{"formula": "ZnSnP2O7", "sg": "P-1", "xc": "DFT (r2SCAN)", "distance to the convex hull [meV per atom]": 52, "cohesive energy [eV per atom]": 4.93, "ρ_calc [g cm⁻³]": 3.78, "formation energy with SOC [eV per atom]": -2.069}
{"formula": "Ni3Zn2", "sg": "Fdd2, orthorhombic", "xc": "DFT (r2SCAN)", "V_zz at the Zn nucleus [×10²¹ V/m²]": -1.38, "asymmetry parameter η of the Zn EFG tensor": 0.79, "magnitude of e²qQ/h at the Zn site [MHz]": 4.08, "highest nuclear quadrupole resonance frequency of zinc [MHz]": 1.12}
{"formula": "Lu2V2O7", "sg": "P1, triclinic", "xc": "r2SCAN+U shifted to the HSE06 gap", "refractive index in the long-wavelength limit": 2.27, "optical dielectric constant": 5.16, "birefringence in the long-wavelength limit": 0.684, "optical birefringence at 589 nm": 0.179, "direct optical absorption onset E_onset at 1 μm⁻¹ [eV]": 1.81, "calculated absorption onset relative to the band gap [eV]": 0.11}
{"formula": "MnCu3Te4", "sg": "P-43m, cubic", "xc": "DFT (r2SCAN)", "calculated band gap [eV]": 0.0}
{"formula": "(1 0 0) Pt2Ag5 surface", "sg": "C2/m, monoclinic", "case": "8.9 Å thick film", "xc": "r2SCAN+rVV10", "calculated band gap [eV]": 0.0}
{"formula": "Nb5Pd4Pt", "sg": "P4/mmm, tetragonal", "xc": "DFT (r2SCAN)", "DOS(E_F) [per eV per atom]": 0.71}
{"formula": "Ba3SrPd", "sg": "Pm-3m", "xc": "DFT (r2SCAN)", "real permittivity ε′ at 633 nm": -8.3, "imaginary permittivity ε″ at 633 nm": 8.8}
{"formula": "silicon diselenide", "sg": "I-42d, tetragonal", "case": "under 6 GPa", "xc": "WC", "calculated band gap [eV]": 1.2, "experimental value": "SiSe2 (phase not stated) at ambient pressure: band gap = 2.4 eV"}
{"formula": "Ba4MgSi2N6", "sg": "Fddd, orthorhombic", "case": "Al_Si defect, under the most favorable growth conditions for the defect", "xc": "r2SCAN with HSE06 band edges", "remark": "further charges may be stable", "ΔH_f (E_F = E_VBM + E_g/2) [eV]": 0.55}
{"formula": "BSeF", "sg": "R3m, rhombohedral", "xc": "r2SCAN+rVV10", "modulus of rigidity [GPa]": 26.8, "elastic modulus [GPa]": 64.5, "Poisson's ratio σ": 0.20, "ρ_calc [g cm⁻³]": 3.80, "K [GPa]": 23.8, "universal elastic anisotropy index": 11}
{"formula": "Y6Ni2Bi", "sg": "Immm, orthorhombic", "xc": "DFT (r2SCAN)", "Y 4d partial density of states at the Fermi level per eV per Y atom": 0.90, "Ni 3d partial density of states at the Fermi level per eV per Ni atom": 0.37, "Bi 6s partial density of states at the Fermi level per eV per Bi atom": 0.045, "Bi 6p partial density of states at the Fermi level per eV per Bi atom": 0.21}
{"formula": "Cd3Se2Te", "sg": "P3m1, trigonal", "xc": "hybrid DFT (HSE06)", "calculated minimum direct energy gap [eV]": 0.975}
{"formula": "In3GaP2Sb2", "sg": "C2/m", "xc": "DFT (r2SCAN)", "frequency of the lowest Γ-point optical mode (negative values denote imaginary frequencies) [cm-1]": -68.44}
{"formula": "In2UBr4Cl2", "sg": "C2/m", "xc": "r2SCAN+U", "magnetic moment per atom [μB/atom]": 0.2}
{"formula": "ThRhGa", "sg": "P-62m, hexagonal", "xc": "PBEsol with spin–orbit coupling", "temperature coefficient of resistivity at 300 K [% per K]": 0.35, "electrical resistivity at 77 K [μΩ·cm]": 8.5, "electrical resistivity ρ at 300 K of a 8 nm wire oriented along the most favourable of the three axes [μΩ·cm]": 41, "current-weighted carrier mean free path ℓ (300 K) [nm]": 4.3, "Drude momentum relaxation time at 300 K [fs]": 11, "electronic part of the thermal conductivity at 300 K derived from the electrical resistivity via the W–F law [W/(m·K)]": 16}
{"formula": "NbMo2S4Se2", "sg": "P3m1, trigonal", "xc": "BEEF-vdW", "N(E) within ~0.2 eV of E_F [states/eV per atom]": 0.335}
{"formula": "Sr3FeRhO6", "sg": "R-3c, rhombohedral", "xc": "r2SCAN+U", "valence-band hole effective mass within the ab plane [m₀]": 6.7, "hole mass parallel to the c-axis [m₀]": 1.1}
{"formula": "starovaite (KCu5V3O13)", "xc": "r2SCAN+U", "maximum spin moment within an atomic sphere [μB]": 0.72}
{"formula": "lead sesquioxide", "sg": "P21/c, monoclinic", "case": "T = 600 K", "xc": "DFT (r2SCAN)", "50% thermal conductivity accumulation frequency at 100 nm grain size [cm-1]": 40, "90% thermal conductivity accumulation frequency at 100 nm grain size [cm-1]": 333}
{"formula": "CrPSe3", "sg": "Pnma, orthorhombic", "xc": "r2SCAN+rVV10", "closest P–Se contact distance [Å]": 2.31, "closest Cr–Se contact distance [Å]": 2.48}
{"formula": "SrLaAuTeSe2", "sg": "Cmcm, orthorhombic", "xc": "r2SCAN+rVV10 shifted to the HSE06 gap", "calculated absorption onset relative to the band gap [eV]": 0.33, "direct optical absorption onset E_onset at 10 μm⁻¹ [eV]": 2.76, "optical absorption coefficient for vertical transitions at a wavelength of 589 nm [per μm]": 1.4, "ideal PCE at 0.5 μm absorber thickness (direct transitions only) [%]": 18.9}
{"formula": "Gd3Sn7", "sg": "Cmmm, orthorhombic", "xc": "DFT (r2SCAN)", "E_form [eV per atom]": -0.6}
{"formula": "UH4C8O6", "sg": "P-1", "xc": "r2SCAN+rVV10", "bulk elastic modulus [GPa]": 27}
{"formula": "ZrTeS", "sg": "P3m1, trigonal", "xc": "hybrid DFT (HSE06)", "remark": "without spin-orbit coupling", "calculated band gap [eV]": 0.3}
{"formula": "CdAlGeAs3", "sg": "P21, monoclinic", "xc": "r2SCAN+rVV10", "mean atomic volume [A^3/atom]": 24}
{"formula": "CoGa", "sg": "C2/m, monoclinic", "xc": "DFT (r2SCAN)", "elastic constant C11 [GPa]": 257, "elastic constant C12 [GPa]": 114, "elastic constant C13 [GPa]": 87.8, "elastic constant C22 [GPa]": 197, "elastic constant C23 [GPa]": 145, "elastic constant C33 [GPa]": 278}
{"formula": "Th2Re2Si2C", "sg": "C2/m, monoclinic", "xc": "DFT (r2SCAN)", "density of states at the Fermi level with spin-orbit coupling [per eV per atom]": 0.24}
{"formula": "(1 0 0) NbRhSb surface", "sg": "F-43m, cubic", "case": "terminated by a half-occupied layer of Rh, with NbSb beneath", "xc": "DFT (r2SCAN)", "work function Φ [eV]": 4.2}
{"formula": "Hg3CdS4", "sg": "Pmn21, orthorhombic", "case": "S_i defect, under the most favorable growth conditions for the defect", "xc": "r2SCAN+rVV10 with HSE06 band edges", "remark": "further charges may be stable", "ΔH_f (E_F = E_VBM + E_g/2) [eV]": 0.98}
{"formula": "Y3InO6", "sg": "R-3, rhombohedral", "case": "In_i defect", "xc": "r2SCAN with HSE06 band edges", "zero-phonon line for hole capture in charge state +1 [eV]": 3.05}
{"formula": "TbCo4B4", "sg": "P42/nmc", "xc": "DFT (r2SCAN)", "remark": "4f moments left out", "logarithmic volume derivative of the magnetic moment": 2.44, "K [GPa]": 234}
{"formula": "Ca2AlVO5", "sg": "Cm, monoclinic", "case": "T = 600 K", "xc": "r2SCAN+U", "κ_ph ∥ a [W/(m·K)]": 2.6, "lattice contribution to the b-axis thermal conductivity [W/(m·K)]": 2.1, "κ_L,c [W/(m·K)]": 2.7}